Ba2Mg3Al (R-3m); DFT-r2SCAN; energy above hull 45 meV/atom; cohesive energy 2.24 eV/atom; states at Fermi level 0.83 per eV per atom; unenhanced Sommerfeld coefficient 11.76 mJ/(mol K²); density 3.28 g/cm³
tetragonal YCuAl3 intermetallic (I4mm); DFT-r2SCAN; energy above hull 0.0 meV/atom; cohesive energy 4.25 eV/atom; states at Fermi level 0.25 per eV per atom; unenhanced Sommerfeld coefficient 2.90 mJ/(mol K²); density 4.29 g/cm³
hexagonal Ti3BBi (P6_3/mmc); DFT-r2SCAN; energy above hull 103 meV/atom; cohesive energy 4.91 eV/atom; states at Fermi level 0.41 per eV per atom; unenhanced Sommerfeld coefficient 4.85 mJ/(mol K²); density 7.45 g/cm³; formation energy with spin-orbit coupling -0.377 eV/atom
rhombohedral silver zirconium fluoride (Ag6ZrF12) (R-3); DFT-r2SCAN; energy above hull 31 meV/atom; cohesive energy 3.72 eV/atom; states at Fermi level 0.46 per eV per atom; unenhanced Sommerfeld coefficient 20.7 mJ/(mol K²); density 5.51 g/cm³
orthorhombic Zr2PtAl intermetallic (Amm2); DFT-r2SCAN; energy above hull 95 meV/atom; cohesive energy 5.96 eV/atom; states at Fermi level 0.95 per eV per atom; unenhanced Sommerfeld coefficient 8.96 mJ/(mol K²); density 8.64 g/cm³; formation energy with spin-orbit coupling -0.798 eV/atom
hexagonal CrFeIr6 intermetallic (P-6m2); DFT-r2SCAN; energy above hull 43 meV/atom; cohesive energy 6.50 eV/atom; states at Fermi level 0.81 per eV per atom; unenhanced Sommerfeld coefficient 15.28 mJ/(mol K²); density 19.08 g/cm³; formation energy with spin-orbit coupling -0.141 eV/atom
monoclinic calcium yttrium sulfide (CaY5S6) (C2/m); DFT-r2SCAN; energy above hull 8 meV/atom; cohesive energy 5.66 eV/atom; states at Fermi level 0.38 per eV per atom; unenhanced Sommerfeld coefficient 10.7 mJ/(mol K²); density 4.40 g/cm³
orthorhombic titanium chromium antimonide (Ti6CrSb2) (Amm2); PBEsol+DMFT; electronic heat capacity coefficient γ 23.742 mJ/(mol K²)
hexagonal ytterbium iron phosphide (Yb2Fe12P7) (P-6); DFT-r2SCAN; cohesive energy 4.52 eV/atom; states at Fermi level 0.58 per eV per atom; unenhanced Sommerfeld coefficient 28.8 mJ/(mol K²); density 7.56 g/cm³; formation energy with spin-orbit coupling -0.542 eV/atom
Sr2PdZn4Ge3 (P-4m2); DFT-r2SCAN; energy above hull 44 meV/atom; cohesive energy 3.00 eV/atom; states at Fermi level 0.31 per eV per atom; unenhanced Sommerfeld coefficient 7.3 mJ/(mol K²); density 6.36 g/cm³
Ag4Bi3GeTe8 (R-3m); r2SCAN+rVV10; energy above hull 34 meV/atom; cohesive energy 2.91 eV/atom; states at Fermi level 0.24 per eV per atom; unenhanced Sommerfeld coefficient 9.1 mJ/(mol K²); density 7.98 g/cm³; formation energy with spin-orbit coupling -0.104 eV/atom
orthorhombic calcium gold antimonide (Ca2AuSb) (Amm2); r2SCAN+rVV10; energy above hull 76 meV/atom; cohesive energy 3.74 eV/atom; states at Fermi level 0.31 per eV per atom; unenhanced Sommerfeld coefficient 2.92 mJ/(mol K²); density 6.08 g/cm³; formation energy with spin-orbit coupling -0.978 eV/atom